Computed values

| formula | space group | theory | result |
|---|---|---|---|
| PtS | P42/m | DFT-HSE06 | cell volume V 273.0 Å³; number of atoms in the cell 16 |
| CdAuF5 | P-1 | DFT-HSE06 | unit-cell volume 122.7 Å³; number of formula units Z 1 |
| Cd4HgTe2Se3 | Cm | PET-OMat-S+D3(BJ) (machine-learned potential) | conventional cell volume (20 atoms) 622.9 Å³; volume per atom 31.14 Å³ |
| Au2CuSn intermetallic | P4/mmm | DFT-HSE06 | unit cell volume 70.64 Å³; number of formula units Z 1 |